HSE gives Zn4O3S (space group I-42m) (-0.8% uniaxial strain along [110]) an average transverse strain of 0.361 %.

r²SCAN+D3(BJ) predicts that Bi₄Ge₃O₁₂ (space group #139) (uniaxial strain ε = +4.5% along [110]) has an average transverse strain of -1.456 %.

HSE gives Al₂Te₃ (space group #109) (uniaxial strain ε = +3.6% along [110]) an average transverse strain of -1.335 %.

r²SCAN gives YNiCuZn (space group #160) (uniaxial strain ε = -2% along [112̄0]) an average transverse strain of 0.710 %.

r²SCAN predicts that HfSiC2 (space group R3m) (+0.75% uniaxial strain along [0001]) has an average transverse strain of -0.177 %.

r²SCAN+rVV10 predicts that Nb₃MoSe₂Te₆ (space group #156) (uniaxial strain ε = -1% along [11̄00]) has an average transverse strain of 0.286 %.

r²SCAN predicts that InGaTe (space group #156) (uniaxial strain ε = -1% along [0001]) has an average transverse strain of 0.471 %.

r²SCAN gives BaCuAg₂In (space group #107) (uniaxial strain ε = +3% along [001]) an average transverse strain of -1.166 %.

r²SCAN+rVV10 gives NbW₃Se₅Te₃ (space group #156) (uniaxial strain ε = +1.5% along [0001]) an average transverse strain of -0.073 %.

r²SCAN predicts that tetragonal Mo5Si3 (space group I4/mcm) (-0.75% uniaxial strain along [110]) has an average transverse strain of 0.205 %.

HSE06+D3 predicts that Sr₂TeBr₂ (space group #166) (uniaxial strain ε = +1.5% along [0001]) has an average transverse strain of -0.199 %.